Simulation summary

Zn2LaGeC in Cmcm, #63, +1.6% biaxial strain in the (001) plane, other dimensions held by GGA-PBEsol => reflectivity at 589 nm 48.82 %, real part of the complex refractive index at 589 nm 3.192, k (589 nm) 2.716, real part of the complex refractive index at 193 nm 1.216, k (193 nm) 2.029